Calculated properties

Calculations on Ca2Pd2Zn [C2/c] with r2SCAN meta-GGA yield a per-atom electron population of the occupied Pd(4d) states of 9.6, an occupied Pd 4d band centre relative to E$_F$ of -3.07 eV, a per-atom electron population of the occupied Zn(3d) states of 10 and an occupied Zn 3d band centre relative to E$_F$ of -7.27 eV.